Calculations on Hf$_{2}$MoPd (space group Cmmm) with r2SCAN+SOC yield a cell volume of 144.3 Å³ and a number of atoms in the cell of 8.

With MACE-MPA-0 (machine-learned potential), we obtain for Sc$_{5}$SeTe$_{4}$ (space group R$\bar{3}$m) a cell volume V (hexagonal axes) of 737.4 Å³ and a number of formula units Z of 3.